First-principles data

Task: estimate the r2SCAN result for Ti<sub>5</sub>NbZn<sub>4</sub> in P4/mmm, no. 123.
Answer: average QTAIM atomic volume of Ti 12.3 Å3, average QTAIM atomic volume of Nb 21.6 Å3 and average QTAIM atomic volume of Zn 19.0 Å3

Q: What does r²SCAN+U give for BiCo<sub>2</sub>F<sub>9</sub> in C2, no. 5?
A: The C44 is 41.4 GPa, the C55 is 28.4 GPa, the C66 is 11.9 GPa, the C15 is -13.8 GPa, the C25 is 12.2 GPa and the C35 is -7.2 GPa.

Q: What does r2SCAN give for Ca3NpN4 in I4/mmm?
A: The maximum sphere-projected spin moment is 1.04 Bohr magnetons.

Q: What does HSE06+D3 give for Si<sub>2</sub>H<sub>2</sub>S<sub>3</sub> in Pnma, no. 62?
A: The calculated smallest direct gap is 4.72 eV, the theoretical density is 1.99 g cm⁻³ and the signed distance to the hull of all other phases (positive above) is 36 meV per atom.